Within PBEsol, D019 trititanium aluminide is found to have a conventional cell volume (Z = 2) of 129.1 Å³ and a volume per atom of 16.14 Å³. KNaTeBrCl₅ (P1) was studied in r2SCAN, where its cell volume (9 atoms) equals 288.9 Å³.